MgHfCoRh (space group F-43m)
functional: r2SCAN
reflectance (450 nm): 42 %
reflectance (550 nm): 52 %
reflectance (633 nm): 53 %
reflectance (650 nm): 53 %

film of rubidium bromide (100) (Fm-3m) on carbon(100) (Fd-3m)
functional: r2SCAN+rVV10
work of separation: 0.31 J/m²
shortest distance across: 3.42 Å
interface dipole: -0.73 eV

Y5MgIn3 (space group P63/mcm)
functional: r2SCAN
volume: 28 Å³/atom

Ag5Cu3 (space group P2/m), +1.6% biaxial strain in the (001) plane, other dimensions held
functional: HSE06
density of states within about 0.2 eV of the Fermi level: 0.257 states/eV per atom

Ti2RuAgAl2 (space group P-6m2)
functional: PET-OMAD-S (machine-learned potential)
lowest optical phonon at the zone centre (negative if imaginary): -71.62 cm⁻¹

In2H2I3Br (space group Fmm2)
functional: PET-OMat-S (machine-learned potential)
formation energy: -0.4 eV/atom

Ca8Pd2Al (space group C2/m)
functional: r2SCAN
nearest neighbours (Ca–Pd): 3.02 Å
nearest neighbours (Ca–Al): 3.26 Å

P63mc GaN(10-10) on Fm-3m CdO(100)
functional: r2SCAN+rVV10
work of separation: 1.46 J/m²
shortest distance across: 1.95 Å
interface dipole: 1.86 eV

film of lanthanum bismuthide (100) (Fm-3m) on tantalum nitride (100) (Fm-3m)
functional: r2SCAN+rVV10
work of separation: 1.12 J/m²
shortest distance across: 2.77 Å
contact potential: 0.643 eV

AgCu (space group Cmmm)
functional: LDA
remark: doubtful: it includes the strain energy of another functional's geometry
formation energy: 0.1 eV/atom

In2USnTe4 (space group P2/m)
functional: r2SCAN+rVV10
nearest neighbours (U–Te): 3.11 Å
nearest neighbours (Sn–Te): 3.19 Å
nearest neighbours (In–Te): 3.24 Å

monolayer MoS2 on Zr(10-10)
functional: r2SCAN+rVV10 with HSE06 band edges
remark: the sheet didn't stay whole; this method failed a lab check: a barrier's change between two contacts, against spectra
electron barrier: 0.847 eV
hole barrier: 1.23 eV

La4GaCBi (space group Cmcm)
functional: r2SCAN
field gradient Vzz (Bi): -19.4 ×10²¹ V/m²
field gradient's asymmetry (Bi): 0.62
quadrupole coupling size (Bi): 198 MHz
highest NQR line (Bi): 31.9 MHz

YFeCrO5 (space group P21/c)
functional: r2SCAN+U
electrons per atom (filled shells, O 2p): 5.0
band centre from the valence band top (filled shells, O 2p): -3.23 eV

LiScPb2O6 (space group R3), In dopant on a Pb site (site 1 of 2), 7.14% In
functional: HSE06
remark: doubtful: the cells may be in different spin or electronic states, so their differences needn't come from the stated change
calculated widest gap near the Fermi level: 1.653 eV
calculated gap between filled and empty levels: 0.466 eV

MgFePdPt (space group Pmmm), 1 + 1 superlattice
functional: PET-OMat-S (machine-learned potential)
shear modulus (Hill average): 56.96 GPa
Young's modulus (Hill average): 150.5 GPa
Poisson's ratio (Hill average): 0.321
longitudinal speed of sound in a polycrystal: 4.524 km/s
transverse speed of sound in a polycrystal: 2.323 km/s
elastic Debye temperature: 314.0 K

Sr3Cr2O8 (space group R-3m)
functional: HSE06+D3
calculated least direct gap: 2.35 eV

Ni3Co2Se8 (space group C2/m)
functional: r2SCAN
formation energy: -0.3 eV/atom

Mg3Zn2In2 (space group C2/m)
functional: r2SCAN
absorption of a small sphere in water (400 to 700 nm): 7.3 μm²/μm³
absorption of a small sphere in water (700 to 1350 nm): 2.7 μm²/μm³

Ti2PtAgAl2 (space group P-6m2)
functional: r2SCAN
volume: 16 Å³/atom

Cs4EuSn3Se9 (space group R3), Mössbauer hyperfine parameters of 151Eu
functional: r2SCAN+rVV10
isomer shift against EuF3 (Eu): -10.7 mm/s
quadrupole coupling (Eu): -2.22 mm/s
field gradient Vzz (Eu): -1.77 ×10²¹ V/m²
field gradient's asymmetry (Eu): 0.00

Sr3RuO6 (space group C2/m)
functional: GAM
magnetic moment: 0.2 μB/atom

YCuAu4Ga2 (space group R-3m)
functional: r2SCAN
absorption of a small sphere in water (400 to 700 nm): 22 μm²/μm³
absorption of a small sphere in water (700 to 1350 nm): 2.6 μm²/μm³

ordered Hf0.25Ti0.75Mn2 (space group P3m1)
functional: r2SCAN
magnetic moment: 0.0 μB/atom

BaLaNiNbO6 (space group P1)
functional: r2SCAN+U and HSE06
strongest infrared line: 322 cm-1
strongest infrared line's intensity: 1599 km/mol
total infrared intensity: 10971 km/mol
highest polar longitudinal frequency: 762 cm-1

RuCu2Al3 (space group P4/mmm)
functional: r2SCAN
formation energy: -0.5 eV/atom

Pd4AlGa3 (space group Im-3m)
functional: r2SCAN+rVV10
density of states within about 0.4 eV of the Fermi level: 0.324 states/eV per atom

GeSi2O6 (space group C2/c), N dopant on an O site, site 8f at 0.11 0.3 0.15, in the growth that favours it most
functional: r2SCAN with HSE06 band edges
remark: further charges may be stable
formation energy with Fermi level at valence band top (charge 0): 3.12 eV
formation energy with Fermi level at valence band top (charge -1): 6.68 eV

SrMgAg2In2 (space group P-3m1)
functional: WC
volume: 24 Å³/atom

Ba3PS (space group P21/m)
functional: r2SCAN+rVV10
bulk modulus: 23 GPa

Ca2CuO2F2 (space group I4/mmm)
functional: r2SCAN
electron effective mass: 0.86 m_e

Sr2CaPd3Sb4 (space group P-4m2)
functional: r2SCAN+rVV10
nearest neighbours (Pd–Sb): 2.67 Å
nearest neighbours (Ca–Sb): 2.97 Å
nearest neighbours (Sr–Sb): 3.51 Å